| compound | space group | functional | result |
|---|---|---|---|
| rhombohedral Si₂S₃ | R-3 | optB86b-vdW | sliding energy barrier 1.21 meV/Å^2 |
| monoclinic PtCr₂O₈ | C2/m | r²SCAN+D4 | sliding energy barrier 9.21 meV/Å^2; energy barrier for interlayer sliding at the more resistant gap if two exist 9.21 meV/Å^2 |
| monoclinic BaSrIr | P2₁/m | vdW-DF-cx | sliding energy barrier 1.87 meV/Å^2; energy barrier for interlayer sliding at the more resistant gap if two exist 1.87 meV/Å^2 |
| monoclinic Nb₃WSe₈ | Cm | r²SCAN+rVV10 | sliding energy barrier 1.74 meV/Å^2; energy barrier for interlayer sliding at the more resistant gap if two exist 1.74 meV/Å^2 |
| orthorhombic TiS₅ | Cmcm | r²SCAN+rVV10 | sliding energy barrier 3.72 meV/Å^2; energy barrier for interlayer sliding at the more resistant gap if two exist 3.72 meV/Å^2 |
| hexagonal GdCl₂ | P6₃/mmc | r²SCAN+rVV10 | sliding energy barrier 1.19 meV/Å^2 |
| rhombohedral Zr₃TaSe₈ | R-3m | r²SCAN+D4 | sliding energy barrier 2.13 meV/Å^2; energy barrier for interlayer sliding at the more resistant gap if two exist 2.13 meV/Å^2 |
| trigonal Ti₄Sb₇Se₁₇ | P3 | r²SCAN+D4 | sliding energy barrier 0.87 meV/Å^2; energy barrier for interlayer sliding at the more resistant gap if two exist 0.87 meV/Å^2 |
| Cu5Al5GeO12 | Pm | r²SCAN+U+rVV10 | sliding energy barrier 1.79 meV/Å^2; energy barrier for interlayer sliding at the more resistant gap if two exist 1.79 meV/Å^2 |